Calculated properties

TbKS₂ (R3̄m)
functional: r2SCAN
electrons' distance to the next band at their edge: 3.08 eV
holes' least distance to the next band, among the states near their edge: 0.00 eV
hole mass in the lightest direction: 0.62 mₑ
hole mass in the heaviest direction: 3.60 mₑ
distance from the holes' edge to the other spin's: 0.00 eV
holes' distance to the next band at their edge: 0.00 eV